DFT results

crystal	space group	method	remark	result
LaRh2Ir3	P6/mmm	r2SCAN	-	unit cell volume (Z = 1) 105.2 Å³
YPd3Au4	I4/mmm	PBEsol	-	unit cell volume (16 atoms) 270.4 Å³; volume per atom 16.90 Å³
In3V3N8	P-6	PBE	-	unit cell volume 213.6 Å³; number of formula units Z 1; volume per atom 15.25 Å³
Al3Ge	P63/mmc	LDA	-	unit cell volume 131.4 Å³; number of atoms in the cell 8
YHfFe2CGe2	Cm	r2SCAN	-	unit cell volume (14 atoms) 207.8 Å³
Sc4BSb2	I4/mmm	SevenNet-0 (machine-learned potential)	-	unit cell volume 305.4 Å³; number of atoms in the cell 14; volume per atom 21.81 Å³
Sr3Ti2ZrO9	P-3m1	rigid-ion Morse (force field)	-	unit cell volume (Z = 1) 191.9 Å³
ZrPtSTe3	Pm	rVV10	-	unit cell volume (Z = 1) 160.0 Å³; volume per atom 26.67 Å³
Ni4Cu	C2/m	r2SCAN	-	unit cell volume (10 atoms) 106.8 Å³; volume per atom 10.68 Å³
B2 ScIr	Pm-3m	PET-OMAD-S (machine-learned potential)	-	unit cell volume (2 atoms) 32.41 Å³; volume per atom 16.21 Å³
Cu2Sn	P4/nmm	PBEsol	-	unit cell volume (Z = 2) 92.43 Å³
Heusler TiAlRu2	-	PET-OMAD-S (machine-learned potential)	-	unit cell volume (Z = 4) 218.0 Å³
Au2InSn	Cm	PBEsol	-	unit cell volume 718.5 Å³; number of atoms in the cell 32
Ti3TaMn4	Fmmm	SevenNet-0 (machine-learned potential)	-	unit cell volume 873.0 Å³; number of atoms in the cell 64
InAl2As3	P3m1	revPBE	-	unit cell volume 155.4 Å³; number of formula units Z 1; volume per atom 25.89 Å³
Al4SbAs3	P-43m	PBE	-	unit cell volume (8 atoms) 201.0 Å³
K5Mo3Re8O31	Amm2	r2SCAN	-	unit cell volume (Z = 2) 1157 Å³
MgMnIrPt	F-43m	LDA	not the ground state	unit cell volume (Z = 4) 221.4 Å³
TiSi3O8	Immm	PBE	-	unit cell volume (24 atoms) 209.2 Å³
LiAlSe2	Pna21	HSE06	-	unit cell volume (Z = 4) 372.5 Å³; volume per atom 23.28 Å³
Mn5NiO8	R-3m	PBE	not the ground state	unit cell volume (hexagonal axes) 464.3 Å³; number of formula units Z 3
Mg2RhCuSb2	I-42d	r2SCAN+rVV10	-	unit cell volume (24 atoms) 469.7 Å³
chalcopyrite AgInTe2	-	r2SCAN+D4	-	unit cell volume 538.4 Å³; number of atoms in the cell 16
Ag3Cu3AlSn	Pm	MACE-MPA-0 (machine-learned potential)	-	unit cell volume (8 atoms) 128.1 Å³; volume per atom 16.02 Å³